BiIrTi6 in Pm-3 by vdW-DF-C09 -> cell volume V 132.5 Å³, number of atoms in the cell 8
LaZn4 in I4/mmm by r2SCAN -> cell volume V 189.1 Å³, number of formula units Z 2
Au4Y3La3 in Amm2 by r2SCAN -> cell volume V 550.0 Å³, number of atoms in the cell 20
SnPbBa2O6 in P4/mmm by PBEsol -> cell volume V 149.7 Å³, number of atoms in the cell 10, volume per atom 14.97 Å³
Ga2InPdLa in I-4m2 by r2SCAN -> cell volume V (Z = 2) 210.3 Å³, volume per atom 21.03 Å³
NbTaC2 in I41/amd by PET-OMAD-S (machine-learned potential) -> cell volume V 175.8 Å³, number of atoms in the cell 16
W2SeS3 in P-3m1 by r²SCAN+rVV10 -> cell volume V 224.8 Å³, number of formula units Z 2, volume per atom 18.73 Å³
Rb4Ba4TiNb2WO17 in P1 by r2SCAN -> cell volume V 537.1 Å³, number of atoms in the cell 29, volume per atom 18.52 Å³
MgSrGe in Pnma by HSE06 -> cell volume V (12 atoms) 310.2 Å³
PbS2 in Pa-3 by PBEsol -> cell volume V 322.2 Å³, number of atoms in the cell 12
ZnCdSi2P4 in I-4 by HSE06 -> cell volume V 322.4 Å³, number of formula units Z 2, volume per atom 20.15 Å³
Ga4CoRuSc3 in P-6 by MACE-MPA-0 (machine-learned potential) -> cell volume V 148.4 Å³, number of atoms in the cell 9